First-principles data

crystal  symmetry  theory  unit cell volume [Å³]  number of atoms in the cell
KCuCl2  I-42m  r²SCAN  419.0  16